{"compound": "Pd4Au4Bi", "space_group": "I4/mmm", "method": "r2SCAN", "CIE L*": 82, "redness (a*)": 2, "b* value": 3, "chroma in the CIE L*a*b* colour space": 4}
{"compound": "Zn₃O(SO₄)₂", "space_group": "P2₁/m, No. 11", "system": "In replacing Zn, site 2a: 0 0 0", "method": "HSE06", "(+1/-1) defect level above the top of the valence band [eV]": 4.42, "(+1/-1) defect level below the bottom of the conduction band [eV]": 1.20}
{"compound": "ZrPdPtAl", "space_group": "F4̄3m, No. 216", "method": "r2SCAN", "Re(ε) at 633 nm": 0.76, "optical dielectric constant (imaginary part, 633 nm)": 11}
{"compound": "Au2Ga2Se3Te", "space_group": "C2", "method": "HSE06", "lowest q = 0 optical phonon frequency ν_opt (minus sign if imaginary) [cm^-1]": 12.33}